Computed values

* orthorhombic H5NiTi4 in Imm2, no. 44: GGA-PBEsol total magnetic moment 0.00 μB per formula unit
* cubic Ga3Se4 in P-43m, no. 215: r²SCAN+rVV10 magnetic moment 0.00 μB per formula unit
* orthorhombic N6Ta3Y in P212121, no. 19: r2SCAN meta-GGA total spin moment per formula unit 0.00 μB
* Mg3FeRh8O16 in Cm: r2SCAN meta-GGA (remark: another spin order may be lower) total spin moment per formula unit 4.00 μB
* CrV(BO3)2 in R-3: GGA-PBE total spin moment 5.0 μB/formula unit
* monoclinic Fe7O12Pb in C2/m, no. 12: r2SCAN meta-GGA (remark: another spin order may be lower) magnetic moment 6.0 μB/formula unit
* hexagonal Fe3Ta2V in P63/mmc, no. 194: GGA-PBEsol (remark: other calculations of this phase find no net moment) total spin moment 2.23 μB per formula unit
* hexagonal CaHIO in P63mc, no. 186: HSE06+D3 magnetic moment 0.00 μB/formula unit
* Cu2Ni4Pd in Cm: BEEF-vdW (remark: another spin order may be lower) total magnetic moment 2.15 μB/formula unit
* orthorhombic Al2Bi6Ca5 in Pbam, no. 55: r2SCAN meta-GGA total spin moment 0.00 μB per formula unit
* tetragonal N3ScSrZr in I4mm, no. 107: r2SCAN meta-GGA net moment 0.00 μB/formula unit
* triclinic Fe21O23 in P1, no. 1: r²SCAN+U total spin moment per formula unit 0.00 μB